DFT results

Compound & Space group & Method & Result \\
\hline
GdCo₂CmO₆ & #26 & r²SCAN+U & nearest-neighbour bond length d(Co–O) 1.92 angstrom; nearest-neighbour bond length d(Gd–O) 2.29 angstrom; dNN(Cm–O) 2.31 angstrom \\
YTaN₂ & #166 & r2SCAN & nearest-neighbour bond length d(Ta–N) 2.21 angstrom; nearest-neighbour bond length d(Y–N) 2.40 angstrom \\
Ce2CdO2Se2 & P42/nmc & r2SCAN & nearest-neighbour bond length d(Ce–O) 2.35 angstrom; nearest-neighbour bond length d(Cd–Se) 2.67 angstrom \\
Rb2CoF5 & Pmmm & r²SCAN+U & nearest-neighbour bond length d(Co–F) 1.89 angstrom; nearest-neighbour bond length d(Rb–F) 2.94 angstrom \\
CsRbGeSe₂S & #12 & r²SCAN+rVV10 & nearest-neighbour bond length d(Ge–S) 2.16 angstrom; nearest-neighbour bond length d(Ge–Se) 2.29 angstrom; nearest-neighbour bond length d(Rb–S) 3.29 angstrom; nearest-neighbour bond length d(Cs–S) 3.50 angstrom \\
MgNiSiO4 & Pnma & r²SCAN+U & nearest-neighbour bond length d(Si–O) 1.61 angstrom; nearest-neighbour bond length d(Ni–O) 2.04 angstrom; nearest-neighbour bond length d(Mg–O) 2.07 angstrom \\
ThAu₂Ge₂ & #139 & r2SCAN & shortest Ge–Ge distance 2.41 angstrom; nearest-neighbour bond length d(Au–Ge) 2.62 angstrom; nearest-neighbour bond length d(Th–Ge) 3.37 angstrom \\
La₃Ag₉Au₂ & #71 & r2SCAN & shortest Ag–Ag distance 2.73 angstrom; nearest-neighbour bond length d(Ag–Au) 2.83 angstrom; nearest-neighbour bond length d(La–Ag) 3.15 angstrom \\
LaPd₂Ga & #166 & r2SCAN & nearest-neighbour bond length d(Pd–Ga) 2.62 angstrom; nearest-neighbour bond length d(La–Pd) 3.08 angstrom \\
Hf₂Ni₂Cu₂InAl & #115 & r2SCAN & nearest-neighbour bond length d(Hf–Ni) 2.62 angstrom; nearest-neighbour bond length d(Ni–Al) 2.62 angstrom; nearest-neighbour bond length d(Hf–Cu) 2.63 angstrom; nearest-neighbour bond length d(Cu–In) 2.74 angstrom \\
C₁₁H₈Br₃HgN₃O & #12 & r²SCAN+rVV10 & nearest-neighbour bond length d(Hg–Br) 2.47 angstrom; nearest-neighbour bond length d(Hg–N) 2.47 angstrom \\
Ra2La2Cu2Ti2O11 & P4/mmm & r2SCAN & nearest-neighbour bond length d(Ti–O) 1.84 angstrom; nearest-neighbour bond length d(Cu–O) 1.98 angstrom; nearest-neighbour bond length d(La–O) 2.52 angstrom; nearest-neighbour bond length d(Ra–O) 2.82 angstrom \\